1. KOsF8 in P4/nmm: r²SCAN cohesive energy per atom with spin-orbit coupling (SOC) 3.65 eV/atom
2. tetragonal FeVNb6 in #139: r²SCAN maximum spin moment within an atomic sphere 2.03 μB
3. orthorhombic Ga2Sr3P4 in #58, electron carriers: HSE06 with spin–orbit coupling Seebeck coefficient (1e+18 cm⁻³ doping, 300 K) -485 μV/K, Seebeck coefficient (1e+19 cm⁻³ doping, 300 K) -290 μV/K, Seebeck coefficient (1e+20 cm⁻³ doping, 300 K) -117 μV/K, Seebeck coefficient (1e+21 cm⁻³ doping, 300 K) -15 μV/K
4. orthorhombic HgCd3S3Te in #25: PET-MAD-S 1.6 (machine-learned potential) (remark: without LO-TO splitting) ω_max(Γ) 269 cm⁻¹